Computed values

Task: estimate the Boltzmann equation in the hybrid HSE06, with Al's mass set to 40.1 result for cubic AlN (F-43m) (temperature: 300, grain: 20, mass of: Al, mass: 40.1).
Answer: mean lattice thermal conductivity at 300 K by the Boltzmann equation in HSE06, with one element's mass changed 259.44 W/(m K), lattice thermal conductivity in its best direction at 300 K by the Boltzmann equation in HSE06, with one element's mass changed 259.44 W/(m K), lattice thermal conductivity in its worst direction at 300 K by the Boltzmann equation in HSE06, with one element's mass changed 259.44 W/(m K), ratio of the best direction's lattice thermal conductivity to the worst's at 300 K by the Boltzmann equation in HSE06, with one element's mass changed 1.00, mean lattice thermal conductivity with one isotope of each element at 300 K by the Boltzmann equation in HSE06, with one element's mass changed 259.59 W/(m K) and mean width of the phonons, as a share of their frequency, at 300 K by the Boltzmann equation in HSE06, with one element's mass changed 0.25 %

Task: estimate the Boltzmann equation in the hybrid HSE06, with Si's mass set to 72.6 result for Cu<sub>2</sub>SiSe<sub>3</sub> (Cc) (temperature: 300, mass of: Si, mass: 72.6).
Answer: mean lattice thermal conductivity at 300 K by the Boltzmann equation in HSE06, with one element's mass changed 1.99 W/(m K), lattice thermal conductivity in its best direction at 300 K by the Boltzmann equation in HSE06, with one element's mass changed 2.33 W/(m K), lattice thermal conductivity in its worst direction at 300 K by the Boltzmann equation in HSE06, with one element's mass changed 1.68 W/(m K), ratio of the best direction's lattice thermal conductivity to the worst's at 300 K by the Boltzmann equation in HSE06, with one element's mass changed 1.39, mean lattice thermal conductivity with one isotope of each element at 300 K by the Boltzmann equation in HSE06, with one element's mass changed 2.00 W/(m K) and mean width of the phonons, as a share of their frequency, at 300 K by the Boltzmann equation in HSE06, with one element's mass changed 5.43 %